Calculated properties

PBEsol run on Mo2Al3 (space group I4/mmm) finished: cell volume per atom = 15.1 Å3/atom
r²SCAN run on SrTiO3 (space group R3m) finished: magnetic moment = 0.00 μB per atom